DFT results

compound & symmetry & system & method & remark & result & measured \\
\hline
Zn4CdS4Se & #119 & - & DFT-PBEsol & - & lowest ω_opt(Γ) (< 0 if imaginary) 51.00 1/cm; average high-frequency dielectric constant 6.439; orientationally averaged refractive index in the long-wavelength limit 2.538; double refraction (ne − no) 0.006 & - \\
PbGa2S2Se2 & Cccm & - & hybrid DFT (HSE06) & - & lowest ω_opt(Γ) (< 0 if imaginary) 12.37 1/cm & - \\
Cs4H2ClBr & #10 & at p = 6 GPa & PET-OMAD-S (machine-learned potential) & - & lowest ω_opt(Γ) (< 0 if imaginary) -27.76 1/cm & - \\
YIn4N5 & I-4m2 & - & PET-MAD-S 1.6 (machine-learned potential) & - & lowest ω_opt(Γ) (< 0 if imaginary) 73.59 1/cm & - \\
InBiSb2Se6 & #8 & - & r2SCAN+D3(BJ) & - & lowest ω_opt(Γ) (< 0 if imaginary) 44.92 1/cm & - \\
AlGa2As3 & #156 & biaxially strained by +2.4% in the (0001) plane & DFT-PBEsol & - & lowest ω_opt(Γ) (< 0 if imaginary) 37.85 1/cm & - \\
ZnAl2Se4 & P-42m & +1.5% uniaxial strain along [110] & PBEsol+U & - & lowest ω_opt(Γ) (< 0 if imaginary) 81.31 1/cm; average high-frequency dielectric constant 6.586; orientationally averaged refractive index in the long-wavelength limit 2.566 & - \\
In8NP7 & #115 & - & DFT (r2SCAN) & - & lowest ω_opt(Γ) (< 0 if imaginary) 62.15 1/cm; lattice thermal conductivity at room temperature, averaged over x, y and z 33.73 W/(m K); lattice thermal conductivity perpendicular to the c axis at room temperature 33.56 W/(m K); lattice thermal conductivity κL along c at room temperature 34.07 W/(m K); average lattice thermal conductivity of the isotopically pure crystal at room temperature 33.89 W/(m K) & - \\
Si4GeSn3 & Cm & -2% uniaxial strain along [100] & DFT-PBEsol & - & lowest ω_opt(Γ) (< 0 if imaginary) 48.43 1/cm & - \\
In4CN2O & #121 & - & DFT (r2SCAN) & metallic, and in good metals electrons carry most of the heat; the lattice part leaves out scattering by electrons, so may be too high & lowest ω_opt(Γ) (< 0 if imaginary) 109.8 1/cm; lattice thermal conductivity at room temperature, averaged over x, y and z 49.27 W/(m K); lattice thermal conductivity perpendicular to the c axis at room temperature 50.15 W/(m K); lattice thermal conductivity κL along c at room temperature 47.52 W/(m K); average lattice thermal conductivity of the isotopically pure crystal at room temperature 49.59 W/(m K) & - \\
ZnIrLa & #187 & uniaxial ε_[1-100] = +2.4%, ε⊥ = 0 & HSEsol & - & lowest ω_opt(Γ) (< 0 if imaginary) 65.73 1/cm & - \\
HfTiN2 & I41/amd & - & SevenNet-0 (machine-learned potential) & - & lowest ω_opt(Γ) (< 0 if imaginary) 98.39 1/cm & - \\
HfIn2Tl & I-4m2 & - & hybrid DFT (HSE06) & - & lowest ω_opt(Γ) (< 0 if imaginary) 49.48 1/cm & - \\
Ga4P2AsSb & Pmm2 & - & DFT-PBEsol & - & lowest ω_opt(Γ) (< 0 if imaginary) 58.28 1/cm; lattice thermal conductivity at room temperature, averaged over x, y and z 22.24 W/(m K); average lattice thermal conductivity of the isotopically pure crystal at room temperature 22.75 W/(m K) & - \\
Mn2PdGaN & #123 & - & PET-OMat-S (machine-learned potential) & not the ground state & lowest ω_opt(Γ) (< 0 if imaginary) 94.84 1/cm & - \\
ordered W1.5Mo1.5Al & #155 & - & PET-MAD-S 1.6 (machine-learned potential) & - & lowest ω_opt(Γ) (< 0 if imaginary) 118.9 1/cm & - \\
Ni2LaAs2 & #139 & biaxially strained by +1.5% in the (001) plane & DFT (LDA) & - & lowest ω_opt(Γ) (< 0 if imaginary) -44.32 1/cm & - \\
HfSeH2 & R-3m & -2% biaxial strain in the (0001) plane & r2SCAN+D3(BJ) & - & lowest ω_opt(Γ) (< 0 if imaginary) 48.02 1/cm & - \\
GaSnHgF6 & #143 & - & r2SCAN+rVV10 & - & lowest ω_opt(Γ) (< 0 if imaginary) -43.45 1/cm & - \\
PdCo2Fe3 & #123 & - & PET-OMat-S (machine-learned potential) & - & lowest ω_opt(Γ) (< 0 if imaginary) 91.07 1/cm & - \\
InGa2B2As5 & R3m & at 1.5 GPa & PET-OMat-S (machine-learned potential) & - & lowest ω_opt(Γ) (< 0 if imaginary) 35.28 1/cm & - \\
skippenite (Bi2Se2Te) & - & - & rev-vdW-DF2 & - & lowest ω_opt(Γ) (< 0 if imaginary) 41.54 1/cm; lattice thermal conductivity at room temperature, averaged over x, y and z 1.775 W/(m K); lattice thermal conductivity perpendicular to the c axis at room temperature 2.168 W/(m K); lattice thermal conductivity κL along c at room temperature 0.988 W/(m K); average lattice thermal conductivity of the isotopically pure crystal at room temperature 1.784 W/(m K) & thermal conductivity = 1.45 W/(m K) (total, n-type), thermal conductivity = 1.45 W/(m K) (n-type), thermal conductivity = 1.45 W/(m K) (n-type, conductivity 8.3e4 S/m) \\
Sn2VS6 & #148 & constrained to the ZrSn2S6 lattice & HSE06+D3(BJ) & - & lowest ω_opt(Γ) (< 0 if imaginary) -160.8 1/cm & - \\
Ni8CrV & #83 & biaxially strained by -1.2% in the (001) plane & DFT (r2SCAN) & - & lowest ω_opt(Γ) (< 0 if imaginary) 168.9 1/cm & - \\